Computed values

r2SCAN+rVV10 predicts that La<sub>4</sub>Te<sub>3</sub> in I-43d has a volume of the conventional unit cell of 882.3 Å³, a number of formula units Z of 4 and a volume per atom of 31.51 Å³. HSE gives Mg<sub>3</sub>ZnIn<sub>2</sub> in P4/mmm a volume of the conventional unit cell of 129.1 Å³, a number of formula units Z of 1 and a volume per atom of 21.52 Å³. HSE gives Cu<sub>8</sub>Mo<sub>3</sub>O<sub>16</sub>(SO<sub>4</sub>) in Pm a volume of the conventional unit cell (32 atoms) of 428.8 Å³. r2SCAN+rVV10 predicts that C<sub>20</sub>H<sub>24</sub>N<sub>2</sub>O<sub>6</sub> in P-1 has a volume of the conventional unit cell of 442.0 Å³ and a number of atoms in the cell of 52. r2SCAN+U gives NiTc<sub>2</sub>O<sub>8</sub> in P-3 a volume of the conventional unit cell (11 atoms) of 172.2 Å³. rev-vdW-DF2 predicts that SnGe3Se2S2 in Pm has a volume of the conventional unit cell of 184.1 Å³ and a number of atoms in the cell of 8. PET-MAD-S 1.6 (machine-learned potential) predicts that Mg3Y3RhAgCu in P-6 has a volume of the conventional unit cell of 198.6 Å³, a number of atoms in the cell of 9 and a volume per atom of 22.06 Å³. r2SCAN+D4 predicts that SrMg in Pm-3m has a volume of the conventional unit cell of 73.26 Å³ and a number of formula units Z of 1. r²SCAN predicts that Ti<sub>2</sub>Nb<sub>3</sub>B<sub>2</sub> in Pmmn has a volume of the conventional unit cell of 192.8 Å³ and a number of formula units Z of 2. r2SCAN+U predicts that Sr<sub>16</sub>ZnCr<sub>7</sub>Sb<sub>8</sub>O<sub>48</sub> in I4/m has a volume of the conventional unit cell (160 atoms) of 1963 Å³. r²SCAN predicts that Be<sub>6</sub>Nb<sub>2</sub>VN<sub>9</sub> in P1 has a volume of the conventional unit cell (Z = 1) of 168.1 Å³. r²SCAN predicts that τ1-Fe<sub>3</sub>Al<sub>3</sub>Si<sub>2</sub> has a volume of the conventional unit cell (Z = 2) of 198.4 Å³. rigid-ion Morse (force field) gives rhombohedral barium metatitanate (remark: doubtful) a volume of the conventional unit cell (hexagonal axes) of 192.4 Å³ and a number of atoms in the cell of 15. r2SCAN+U+rVV10 predicts that LiTlMn<sub>2</sub>Br<sub>6</sub> in C2/c has a volume of the conventional unit cell (Z = 4) of 1263 Å³ and a volume per atom of 31.58 Å³. MACE-MPA-0+D3(BJ) (machine-learned potential) predicts that Ti<sub>3</sub>VO<sub>8</sub> in Cm has a volume of the conventional unit cell of 288.7 Å³ and a number of atoms in the cell of 24. r²SCAN predicts that InWO in P-1 has a volume of the conventional unit cell (36 atoms) of 645.1 Å³.